First-principles data

With DFT-r2SCAN, we obtain for Al2CoTa3N in Fd-3m an energy above hull of 0.0 meV/atom, a cohesive energy of 6.54 eV/atom, a states at Fermi level of 0.47 per eV per atom, an unenhanced Sommerfeld coefficient of 7.70 mJ/(mol K²), a density of 11.77 g/cm³ and a formation energy with spin-orbit coupling of -0.743 eV/atom.
With DFT-r2SCAN, we obtain for La12Cu5In in Immm an energy above hull of 29 meV/atom, a cohesive energy of 3.99 eV/atom, a states at Fermi level of 1.04 per eV per atom, an unenhanced Sommerfeld coefficient of 44.3 mJ/(mol K²) and a density of 6.45 g/cm³.
With DFT-r2SCAN, we obtain for InCuNiSr in R3m an energy above hull of 81 meV/atom, a cohesive energy of 3.39 eV/atom, a states at Fermi level of 0.50 per eV per atom, an unenhanced Sommerfeld coefficient of 4.72 mJ/(mol K²) and a density of 6.02 g/cm³.
With DFT-r2SCAN, we obtain for Pd2LuSi in Pnma an energy above hull of 0.0 meV/atom, a cohesive energy of 5.29 eV/atom, a states at Fermi level of 0.30 per eV per atom, an unenhanced Sommerfeld coefficient of 2.84 mJ/(mol K²) and a density of 10.23 g/cm³.
With DFT-r2SCAN, we obtain for Zn2Pt2Ni5 in P-1 an energy above hull of 98 meV/atom, a cohesive energy of 4.36 eV/atom, a states at Fermi level of 0.76 per eV per atom, an unenhanced Sommerfeld coefficient of 16.20 mJ/(mol K²), a density of 12.27 g/cm³ and a formation energy with spin-orbit coupling of -0.178 eV/atom.
Calculations on Al3Ti2Hf4C3 in C2/c with DFT-r2SCAN yield an energy above hull of 31 meV/atom, a cohesive energy of 6.47 eV/atom, a states at Fermi level of 0.31 per eV per atom, an unenhanced Sommerfeld coefficient of 8.9 mJ/(mol K²), a density of 8.22 g/cm³ and a formation energy with spin-orbit coupling of -0.769 eV/atom.
Calculations on Pt4Er3 in R-3 with DFT-r2SCAN (remark: 4f levels left out) yield an energy above hull of 0.0 meV/atom, a states at Fermi level of 0.33 per eV per atom, an unenhanced Sommerfeld coefficient of 5.39 mJ/(mol K²), a density of 15.39 g/cm³ and a formation energy with spin-orbit coupling of -1.352 eV/atom.
Calculations on Mo12PtSi3 in Pmmm with DFT-r2SCAN yield an energy above hull of 11 meV/atom, a cohesive energy of 5.73 eV/atom, a states at Fermi level of 0.45 per eV per atom, an unenhanced Sommerfeld coefficient of 16.8 mJ/(mol K²), a density of 10.02 g/cm³ and a formation energy with spin-orbit coupling of -0.279 eV/atom.
Calculations on GaTa6Sb in Pm-3 with DFT-r2SCAN yield an energy above hull of 76 meV/atom, a cohesive energy of 6.78 eV/atom, a states at Fermi level of 1.27 per eV per atom, an unenhanced Sommerfeld coefficient of 24.00 mJ/(mol K²), a density of 14.89 g/cm³ and a formation energy with spin-orbit coupling of -0.141 eV/atom.
With DFT-r2SCAN, we obtain for BaSr2LaIn4 in R-3m an energy above hull of 44 meV/atom, a cohesive energy of 2.94 eV/atom, a states at Fermi level of 0.68 per eV per atom, an unenhanced Sommerfeld coefficient of 12.80 mJ/(mol K²) and a density of 5.56 g/cm³.
With DFT-r2SCAN, we obtain for Al3PdLa in I-4m2 an energy above hull of 75 meV/atom, a cohesive energy of 4.43 eV/atom, a states at Fermi level of 0.44 per eV per atom, an unenhanced Sommerfeld coefficient of 5.20 mJ/(mol K²) and a density of 5.32 g/cm³.
With DFT-r2SCAN, we obtain for Ni6GeAs in P4/mmm an energy above hull of 33 meV/atom, a cohesive energy of 4.52 eV/atom, a states at Fermi level of 0.49 per eV per atom, an unenhanced Sommerfeld coefficient of 9.28 mJ/(mol K²) and a density of 9.35 g/cm³.